- BAl3P2As2 (Cmm2): GFN1-xTB (tight binding) cell volume (16 atoms) 304.9 Å³, volume per atom 19.06 Å³
- Sc4AgAl3 (Pmmm): PET-OMAD-S (machine-learned potential) unit cell volume (Z = 1) 151.8 Å³
- Cs3TlCl4 (Im-3m): r²SCAN+rVV10 unit-cell volume (16 atoms) 518.2 Å³, volume per atom 32.39 Å³
- NbMnPt6 (P4/mmm): r2SCAN volume of the conventional unit cell (8 atoms) 122.8 Å³